DFT results

C$_{5}$FeO$_{5}$ [C2/c, No. 15] was studied in HSE06+BSE, where its E$_{opt}$ (first bright exciton) equals 2.345 eV. SrB2PtO6 [R-3] (-3.6% biaxial strain in the (0001) plane, other dimensions held) was studied in HSE06+BSE, where its E$_{opt}$ (first bright exciton) equals 3.981 eV. Within G0W0+BSE, CoAsO4 [C2/m] is found to have an E$_{opt}$ (first bright exciton) of 2.592 eV. Within G0W0+BSE, ruthenium tetroxide (RuO$_{4}$) [C2/c, No. 15] (-3% equibiaxial strain in (100)) is found to have an E$_{opt}$ (first bright exciton) of 3.722 eV. KMgIrCl$_{6}$ [P312, No. 149] (keeping the RbMgIrCl$_{6}$ lattice) was studied in HSE06+BSE, where its E$_{opt}$ (first bright exciton) equals 3.074 eV.